Computed values

When RuIr7 (Fm-3m, cubic) is calculated with r²SCAN, the total magnetic moment per formula unit is 0.00 μB.
We ran r²SCAN on TaNbC2 (Fd-3m, cubic) and found that its total magnetic moment per formula unit is 0.00 μB.
We ran r²SCAN on InIrO4 (Cmmm, orthorhombic) and found that its total magnetic moment per formula unit is 0.00 μB.
We ran TPSS on Pt2Co5Al7 (P2/m) (remark: another spin order may be lower) and found that its total magnetic moment per formula unit is 2.68 μB.
When Sr3OsO7 (P4/mbm, tetragonal) is calculated with r²SCAN, the total magnetic moment per formula unit is 0.00 μB.
We ran r2SCAN+rVV10 on Ni2FeSe3 (Pmmn, orthorhombic) and found that its total magnetic moment per formula unit is 0.00 μB.
When AgCoO2 (P63/mmc) is calculated with r2SCAN+U+rVV10, the total magnetic moment per formula unit is 0.00 μB.
We ran r²SCAN on LaBiMgTiO6 (R3) and found that its total magnetic moment per formula unit is 0.00 μB.
When Gd3GaO (Pm-3m) is calculated with r²SCAN (remark: not the ground state), the total magnetic moment per formula unit is 22.19 μB.
When Sr2Hf3O8 (C2/m) is calculated with PBE0, the total magnetic moment per formula unit is 0.00 μB.
We ran r2SCAN+rVV10 on Th2Ni2In (P4/mbm) and found that its total magnetic moment per formula unit is 0.00 μB.
When MgNiAs2O7 (P21/c, monoclinic) is calculated with r2SCAN+U, the total magnetic moment per formula unit is 0.00 μB.
When Nb3VO10 (Imm2) is calculated with r²SCAN, the total magnetic moment per formula unit is 0.00 μB.
When Mg6TaSb2N9 (C2/m, monoclinic) is calculated with r²SCAN, the total magnetic moment per formula unit is 0.00 μB.
We ran HSE on Ag2BeSiTe4 (I-4, tetragonal) and found that its total magnetic moment per formula unit is 0.00 μB.
We ran r2SCAN+U on CoGeO3 (cobalt metagermanate) (Cmmm, orthorhombic) and found that its total magnetic moment per formula unit is 2.0 μB.